DFT results

r2SCAN with HSE06 band edges run on NbB2–6H-SiC (000-1) interface (remark: this method failed its lab check) finished: electron injection barrier = 0.40 eV, hole injection barrier = 2.51 eV